DFT results

HfZrPd2Cu2Al2 (P-4m2)
functional: DFT (PBEsol)
unit cell volume: 123.4 Å³
number of formula units Z: 1

Al₂CuTi₂ (No. 42)
functional: EAM (force field)
unit-cell volume: 325.7 Å³
number of atoms in the cell: 20

YGe₂ (No. 191)
functional: MS2
unit-cell volume (Z = 1): 63.70 Å³

Zn₃Ni₂Sc₃ (No. 189)
functional: DFT (r2SCAN)
cell volume: 131.7 Å³
number of formula units Z: 1

V₃La₄SiO₁₆ (No. 5)
functional: r²SCAN+U
unit cell volume (Z = 2): 721.0 Å³

Al₂AsSb (No. 115)
functional: DFT (PBE)
unit-cell volume: 107.5 Å³
number of formula units Z: 1

AlBaSi (No. 187)
functional: DFT (PBE)
unit cell volume: 83.83 Å³
number of formula units Z: 1

ordered HfSi₀.₅Ge₀.₅O₄ (No. 71)
functional: MACE-MPA-0 (machine-learned potential)
volume of the conventional unit cell (24 atoms): 256.1 Å³